DFT results

## PbHgS2 (C2/m, #12)
PBEsol results
cell volume: 191.6 Å³
number of formula units Z: 2